First-principles data

Within DFT-r2SCAN, orthorhombic Ti2Cr2N3 (Fmmm) is found to have a unit cell volume of 271.2 Å³ and a number of formula units Z of 4.
antifluorite dimagnesium plumbide was studied in r2SCAN0, where its unit cell volume equals 313.3 Å³ and its number of formula units Z equals 4.
BeO (P42/mnm) was studied in Tersoff (force field), where its unit cell volume (Z = 4) equals 63.47 Å³.
Within MS-B86bl, cubic Y3InO (Pm-3m) is found to have a unit cell volume of 109.8 Å³ and a number of atoms in the cell of 5.
Within AM05, GaAsSSe3 (P1) is found to have a unit cell volume of 162.4 Å³, a number of formula units Z of 1 and a volume per atom of 27.06 Å³.
Ca4Al6WO16 (I-43m) was studied in MS2, where its unit cell volume (54 atoms) equals 821.3 Å³.
Within DFT-PBEsol, Al4PSb3 (P-4m2) is found to have a unit cell volume of 213.9 Å³, a number of formula units Z of 1 and a volume per atom of 26.74 Å³.
CuNiPt6 (I4/mmm) was studied in MACE-MPA-0 (machine-learned potential), where its unit cell volume equals 234.7 Å³ and its number of atoms in the cell equals 16.
rhombohedral PbGd8O13 (R-3m) was studied in DFT-r2SCAN, where its unit cell volume (hexagonal axes, Z = 3) equals 959.6 Å³.
Within DFT-r2SCAN, tetragonal Cu2GaBSe4 (I-4) is found to have a unit cell volume (Z = 2) of 308.6 Å³ and a volume per atom of 19.29 Å³.
Bi2Ga4O9 (Pbam) was studied in vdW-DF-cx, where its unit cell volume equals 392.4 Å³ and its number of atoms in the cell equals 30.
tetragonal WAg2Cu (P4/mmm) was studied in SevenNet-l3i5 (machine-learned potential), where its unit cell volume equals 61.73 Å³, its number of formula units Z equals 1 and its volume per atom equals 15.43 Å³.
Within DFT-r2SCAN, orthorhombic Mn5Pt (Cmmm) is found to have a unit cell volume of 174.9 Å³ and a number of formula units Z of 2.
orthorhombic Hf3TiMn3Ir (Pmmm) was studied in DFT-PBEsol, where its unit cell volume equals 121.0 Å³ and its number of formula units Z equals 1.
monoclinic La2MgSnTe6 (P2_1/m) was studied in r2SCAN+rVV10, where its unit cell volume equals 622.0 Å³ and its number of formula units Z equals 2.
Within PBE+D3(BJ), monoclinic WHf3S5Se3 (Pm) is found to have a unit cell volume (Z = 1) of 255.1 Å³ and a volume per atom of 21.26 Å³.
Within r2SCAN+D3(BJ)-ATM+SOC, monoclinic Ta2NbS6 (Cm) is found to have a unit cell volume (18 atoms) of 353.9 Å³.
rhombohedral Cd4ZnS5 (R3m) was studied in DFT-HSE06, where its unit cell volume (hexagonal axes) equals 730.7 Å³, its number of formula units Z equals 3 and its volume per atom equals 24.36 Å³.
Within DFT-r2SCAN, tetragonal SrV2As2 (I4/mmm) is found to have a unit cell volume (Z = 2) of 206.1 Å³ and a volume per atom of 20.61 Å³.
Within DFT-r2SCAN, CeZn (Pm-3m) is found to have a unit cell volume (2 atoms) of 49.80 Å³ and a volume per atom of 24.90 Å³.
Within DFT-r2SCAN, La3Y3Pd8 (R3) is found to have a unit cell volume (hexagonal axes) of 926.9 Å³ and a number of atoms in the cell of 42.
tetragonal Al2GeS (I-42d) was studied in DFT-HSE06, where its unit cell volume equals 351.2 Å³, its number of formula units Z equals 4 and its volume per atom equals 21.95 Å³.
Within r2SCAN+rVV10, rhombohedral KAcTe2 (R-3m) is found to have a unit cell volume (hexagonal axes, Z = 3) of 488.8 Å³.
Within DFT-r2SCAN, hexagonal Ta4Ni3 (P6/mmm) is found to have a unit cell volume (7 atoms) of 101.9 Å³ and a volume per atom of 14.55 Å³.